Simulation summary

## Sr5Np5O19 in P1
r2SCAN+U results
nearest neighbours (Np–O): 1.95 Å
nearest neighbours (Sr–O): 2.46 Å

## AgIr4S8 in C2/m
r2SCAN meta-GGA results
elastic constant (C46): 14.3 GPa

## FeNbGe2 in Pmmn, 90° magnetic spiral
rev-vdW-DF2 results
largest spin moment on one atom: 2.159 μB
energy relative to the parallel start: 103.6 meV per Fe atom

## BiNiO3 in Imma
r2SCAN meta-GGA results
density: 9.391 g/cm³
mean distance to the nearest neighbour: 2.040 Å
lattice constant a: 5.326 Å
lattice constant b: 7.645 Å
lattice constant c: 5.484 Å
shortest distance from Bi to another atom: 2.386 Å